First-principles data

We ran GGA-PBEsol on AgCuSn (F4̄3m) (using the AgCuAl cell parameters) and found that its dimensionless electron–phonon coupling λ_el-ph is 0.266 and its mean free path l_e of conduction electrons at 300 K is 20.81 nm.

We ran r²SCAN on AlB2-type tantalum diboride (P6/mmm) (-2.4% uniaxial strain parallel to [112̄0]) and found that its dimensionless electron–phonon coupling λ_el-ph is 1.098 and its mean free path l_e of conduction electrons at 300 K is 5.505 nm.

When CsCl-type AuMg is calculated with r²SCAN, the dimensionless electron–phonon coupling λ_el-ph is 0.395 and the mean free path l_e of conduction electrons at 300 K is 15.92 nm.

We ran GGA-PBEsol on Ag (silver) (under 1.5 GPa pressure) and found that its dimensionless electron–phonon coupling λ_el-ph is 0.117 and its mean free path l_e of conduction electrons at 300 K is 54.69 nm. In the lab, Ag (Fm-3m) at ambient pressure shows an electron–phonon coupling constant of 0.13 (recommended thermodynamic lambda).

When Cr3Si-type trimolybdenum silicide is calculated with r²SCAN, the dimensionless electron–phonon coupling λ_el-ph is 0.428 and the mean free path l_e of conduction electrons at 300 K is 7.554 nm.

We ran GGA-PBEsol on Cu₃Pt (Pmmm) and found that its dimensionless electron–phonon coupling λ_el-ph is 0.120 and its mean free path l_e of conduction electrons at 300 K is 30.67 nm.

When rock-salt HfC (Fm-3m) (at 4 GPa) is calculated with r²SCAN, the dimensionless electron–phonon coupling λ_el-ph is 0.181 and the mean free path l_e of conduction electrons at 300 K is 26.56 nm.

When rock-salt scandium arsenide is calculated with GGA-PBEsol, the dimensionless electron–phonon coupling λ_el-ph is 0.118 and the mean free path l_e of conduction electrons at 300 K is 27.67 nm.

We ran r²SCAN on face-centered cubic titanium and found that its dimensionless electron–phonon coupling λ_el-ph is 1.120 and its mean free path l_e of conduction electrons at 300 K is 1.706 nm. Experimentally, Ti (P63/mmc) has an electron–phonon coupling constant of 0.38 (empirical, from tunnelling, Tc and specific heat).

When rock-salt TiN (Fm-3m) is calculated with GGA-PBEsol, the dimensionless electron–phonon coupling λ_el-ph is 0.671 and the mean free path l_e of conduction electrons at 300 K is 4.358 nm.

We ran r²SCAN on perovskite-type BLuRh₃ and found that its dimensionless electron–phonon coupling λ_el-ph is 0.274 and its mean free path l_e of conduction electrons at 300 K is 6.377 nm.

When bcc potassium is calculated with GGA-PBEsol, the dimensionless electron–phonon coupling λ_el-ph is 0.124 and the mean free path l_e of conduction electrons at 300 K is 37.96 nm. In experiments on it, the electron–phonon coupling constant is 0.13 (empirical, from tunnelling, Tc and specific heat).

When B2 rhodium aluminide (Pm3̄m) is calculated with r²SCAN, the dimensionless electron–phonon coupling λ_el-ph is 0.116 and the mean free path l_e of conduction electrons at 300 K is 59.87 nm.

We ran r²SCAN on C15 HfW₂ and found that its dimensionless electron–phonon coupling λ_el-ph is 0.197 and its mean free path l_e of conduction electrons at 300 K is 17.54 nm.

When ordered Hf₀.₇₅Zr₀.₂₅N (Pm3̄m) (using the Hf₃TiN₄ cell parameters) is calculated with GGA-PBEsol, the dimensionless electron–phonon coupling λ_el-ph is 0.622 and the mean free path l_e of conduction electrons at 300 K is 7.324 nm.

We ran GGA-PBEsol on purple gold (AuAl₂) (under 10 GPa pressure) and found that its dimensionless electron–phonon coupling λ_el-ph is 0.306 and its mean free path l_e of conduction electrons at 300 K is 20.34 nm.